Ca2LaAu2 (space group P21/m, #11) by DFT-r2SCAN => field gradient Vzz (La) 15.3 ×10²¹ V/m², field gradient's asymmetry (La) 0.24, quadrupole coupling size (La) 76.3 MHz, highest NQR line (La) 16.2 MHz
InGaO3 (space group Cmc21, #36), +0.75% [100] uniaxial strain by r²SCAN+D3(BJ) => lowest optical phonon at the zone centre (negative if imaginary) 74.75 cm⁻¹
In6WO12 (space group R-3, #148), interstitial In by DD-RSH-CAM (remark: further charges may be stable) => transition level above valence band (+3/+2) 3.87 eV, transition level below conduction band (+3/+2) 0.82 eV, transition level above valence band (+2/+1) 3.95 eV, transition level below conduction band (+2/+1) 0.74 eV
rhombohedral perovskite BiAlO3, hole carriers by HSE06+SOC => Seebeck coefficient at 300 K (doping 1e+18 per cm³) 709 μV/K, Seebeck coefficient at 300 K (doping 1e+19 per cm³) 511 μV/K, Seebeck coefficient at 300 K (doping 1e+20 per cm³) 316 μV/K, Seebeck coefficient at 300 K (doping 1e+21 per cm³) 143 μV/K
V4MoS8 (space group P63/mmc, #194) by DFT-r2SCAN => magnetic moment 0.16 μB/atom
Li2TiSiO5 (space group P4/nmm) by DFT-r2SCAN => calculated band gap 3.84 eV
In3SnO6 (space group R3, #146) by DFT-r2SCAN => resistivity at 300 K of a square wire 8 nm wide in r2SCAN 85.0 μΩ cm
MgZn6Ga8 (space group R-3, #148) by DFT-r2SCAN => absorption of a small sphere in water (400 to 700 nm) 5.4 μm²/μm³, absorption of a small sphere in water (700 to 1350 nm) 1.4 μm²/μm³
IrCuC4 (space group Cmmm), on the lattice of IrCuO4 by r²SCAN+rVV10 => calculated band gap 0.00 eV
Ag6W3O8(TeO3)4 (space group C2/c, #15), Sb on the Te site, Wyckoff position 8f (0.23, 0.37, 0.65), chemical potentials set by the host's decomposition products by r²SCAN with HSE06 band edges (remark: further charges may be stable) => formation energy with Fermi level in mid gap 0.75 eV
Ra2CuPoO6 (space group I4/mmm, #139) by r²SCAN+U => magnetic moment 0.00 μB/atom
fergusonite LuNbO4 (space group C2/c), at 300 K by DFT-r2SCAN => lattice thermal conductivity (a) 5.4 W/(m K), lattice thermal conductivity (b) 4.0 W/(m K), lattice thermal conductivity (c) 5.2 W/(m K)
ordered Mg0.25Cd0.75O (space group Pmmm, #47) by DFT-PBEsol (remark: without LO-TO splitting) => highest zone-center phonon 478 cm-1
W2MoSe6 (space group P-6m2, #187), -1.5% isotropic strain within the (0001) plane by GW (G0W0@HSE06) => calculated band gap 1.66 eV
ordered Mg0.5Zn0.5Cu2 (space group F-43m, #216) by DFT-r2SCAN => field gradient Vzz (Mg) 0.00 ×10²¹ V/m², field gradient Vzz (Cu) -6.88 ×10²¹ V/m², field gradient's asymmetry (Cu) 0.00, quadrupole coupling size (Cu) 36.6 MHz, highest NQR line (Cu) 18.3 MHz, field gradient Vzz (Zn) 0.00 ×10²¹ V/m²
In2GaSb3 (space group I-4m2) by DFT-r2SCAN (remark: without LO-TO splitting) => highest zone-center phonon 204 cm-1
LaAu3In7 (space group R-3c) by DFT-r2SCAN => absorption of a small sphere in water (400 to 700 nm) 11 μm²/μm³, absorption of a small sphere in water (700 to 1350 nm) 2.8 μm²/μm³
Gd2Hf2O7 (gadolinium hafnate) (space group C2/m, #12) by DFT-r2SCAN => volume 16.6 Å³/atom
amorphous S-Ge (21 at.% Ge, balance S) by r²SCAN with HSE06's shift (remark: a learned potential made the glass) => refractive index at 1550 nm 2.057
MgCrRh4In2 (space group P4/mmm, #123) by DFT-r2SCAN => formation energy -0.47 eV/atom
ZrTi2Ru3 (space group P4/mmm, #123) by PET-OMAD-S (machine-learned potential) => lowest optical phonon at the zone centre (negative if imaginary) 95.28 cm⁻¹
Li2CdSiO4(010) surface (space group Pmn21, #31), Li2O2-terminated, with O beneath, from the bulk band edges by DFT-r2SCAN => surface ionization energy 6.34 eV
CsK2PtO2 (space group Pnnm, #58) by r²SCAN+rVV10 => mean spins with what they induce (Pt) 1 μB
Tc3Se4I (space group P21/c, #14), Tc vacancy, Wyckoff position 4e at (0.04, 0.06, 0.66) by r²SCAN+rVV10 with HSE06 band edges (remark: further charges may be stable) => emission width at 300 K (hole capture at charge -1) 0.17 eV